First-principles data

According to DFT-HSE06, HfCaNa2O4 in C2/m, monoclinic has a cell volume V (16 atoms) of 206.1 Å³ and a volume per atom of 12.88 Å³.

According to DFT-PBEsol, Cu3NS4 in I-42m has a cell volume V (Z = 2) of 243.6 Å³.

According to DFT-r2SCAN, Si7As5 in P2/m has a cell volume V of 1147 Å³ and a number of atoms in the cell of 48.

At the r2SCAN+rVV10 level, Li2Cu2SiS4 in Pnma shows a cell volume V (Z = 4) of 603.0 Å³.